In2AlF9 (P321), electrons by r2SCAN + spin-orbit coupling -> thermopower at 600 K for a doping level of 1e+18 cm⁻³ -501 μV K⁻¹, thermopower at 600 K for a doping level of 1e+19 cm⁻³ -305 μV K⁻¹, thermopower at 600 K for a doping level of 1e+20 cm⁻³ -129 μV K⁻¹
Mg2ZnSeS2(100) slab (Cmc2_1, orthorhombic), outermost layer S, subsurface Mg, from the bulk band edges by DFT-HSE06 -> E_vac − E_CBM 3.0 eV